Simulation summary

formula	symmetry	functional	result
Rb<sub>3</sub>OCl	#62	r²SCAN+rVV10 shifted to the HSE06 gap	photon energy at which the direct absorption coefficient reaches 1 μm⁻¹ 2.94 eV; calculated energy difference ΔE (absorption onset minus band gap) 0.29 eV; photon energy at which the direct absorption coefficient reaches 10 μm⁻¹ 4.40 eV; coefficient of direct absorption for 589 nm light 0.00 per μm; limiting efficiency of a 0.5-micrometre-thick solar cell based on the direct absorption spectrum 4.7 %
BaCa<sub>3</sub>Te<sub>4</sub> (barium calcium telluride)	#123	r2SCAN	formation energy from the elements -1.92 eV/atom
CsScSe<sub>2</sub> (cesium scandium selenide)	#15	HSE06	formation energy from the elements -1.71 eV/atom
cubic SrTiO<sub>3</sub>(110) deposited on cubic CdSe(110), coincidence cell 2	-	r²SCAN+rVV10 with HSE06 band edges	valence band lineup (SrTiO<sub>3</sub> measured from CdSe) -1.69 eV; conduction band lineup (SrTiO<sub>3</sub> measured from CdSe) 0.260 eV